Ag2CuAsS4 [#82]
functional: r2SCAN with spin–orbit coupling
remark: The undoped crystal's own electrons and holes change the coefficient by 10 μV/K or more up to 10¹⁸ per cm³ at 600 K and up to 10¹⁹ at 900 K, and the second set's often at heavier doping and lower temperature too. Those values, of which some even have their sign reversed, hang on the gap, and on giving electrons and holes the same relaxation time. r2SCAN usually makes a gap too narrow. HSE06 gives these bands a gap of 1.34 eV
undoped Seebeck coefficient (a, 300 K): -654 μV/K
undoped Seebeck coefficient (a, 600 K): -291 μV/K
undoped Seebeck coefficient (a, 900 K): -184 μV/K
undoped Seebeck coefficient (c, 300 K): -677 μV/K
undoped Seebeck coefficient (c, 600 K): -307 μV/K
undoped Seebeck coefficient (c, 900 K): -163 μV/K

α-NbO2 [I41/a]
functional: r2SCAN with spin–orbit coupling
remark: The undoped crystal's own electrons and holes change the coefficient by 10 μV/K or more up to 10¹⁹ per cm³ at 600 K and up to 10²⁰ at 900 K, and the second set's often at heavier doping and lower temperature too. Those values, of which some even have their sign reversed, hang on the gap, and on giving electrons and holes the same relaxation time. r2SCAN usually makes a gap too narrow. HSE06 gives these bands a gap of 1.49 eV; The holes are so heavy that they may hop rather than move in bands, which the calculation assumes
undoped Seebeck coefficient (600 K): -313 μV/K
undoped Seebeck coefficient (900 K): -212 μV/K